Computed values

With DFT-r2SCAN, we obtain for Mg2Ti2CO3 (R-3m) a net magnetic moment μ of 0.00 μB per atom.

With DFT-r2SCAN, we obtain for BaCs<sub>2</sub>F<sub>4</sub> (Pbam) a net magnetic moment μ of 0.00 μB per atom.